Formula  Symmetry  Theory  Mean La Bader volume [Å3]  Mean Ru Bader volume [Å3]  Mean Ag Bader volume [Å3]
tetragonal Ag1 La5 Ru2  I4/mcm, no. 140  r2SCAN  26.7  27.7  36.6